Computed values

Q: What does r²SCAN give for cubic Ta6MoFe (Pm-3)?
A: The conventional cell volume is 137.0 Å³ and the number of atoms in the cell is 8.

Task: estimate the r²SCAN result for K2SiF2Cl4 (C2/m).
Answer: conventional cell volume 408.5 Å³ and number of atoms in the cell 18

Task: estimate the r²SCAN result for monoclinic Ti2FeCoSi (Cm).
Answer: conventional cell volume (Z = 10) 650.5 Å³

Task: estimate the r²SCAN result for Al7CrTa16O48 (Cmmm).
Answer: conventional cell volume (144 atoms) 1549 Å³

Task: estimate the DFT-LDA result for cubic Sr3HgF8 (Pm-3m).
Answer: conventional cell volume (12 atoms) 177.5 Å³ and volume per atom 14.79 Å³

Task: estimate the r²SCAN result for AgAl5 (P4/mmm).
Answer: conventional cell volume (6 atoms) 96.90 Å³

Q: What does r²SCAN give for tetragonal Ir3Ni2 (I4/mmm)?
A: The conventional cell volume is 128.5 Å³ and the number of formula units Z is 2.

Task: estimate the GGA-PBEsol result for B11 TiAu (P4/nmm).
Answer: conventional cell volume (Z = 2) 65.61 Å³